Compound, Symmetry, Method, ρ × λ (worst axis) [×10⁻¹⁶ Ω m²]
Ag2InGa, R-3m, DFT-r2SCAN, 11.5